crystal, symmetry, case, functional, binding energy (positive if they attract) (Zr_Al(+1) + N_i(+1) → Zr_Al–N_i(+2)) [eV], binding energy (positive if they attract) (Zr_Al(+1) + N_i(0) → Zr_Al–N_i(+1)) [eV], binding energy (positive if they attract) (Zr_Al(+1) + N_i(-1) → Zr_Al–N_i(0)) [eV], binding energy (positive if they attract) (Zr_Al(-1) + N_i(-1) → Zr_Al–N_i(-2)) [eV]
wurtzite AlN, P63mc, Zr on Al's site next to interstitial N, PBE0, -0.58, 0.90, 1.73, 2.84